DFT results

Task: estimate the r2SCAN result for orthorhombic Ba2B5O9Cl (Pnn2).
Answer: E_f -2.87 eV/atom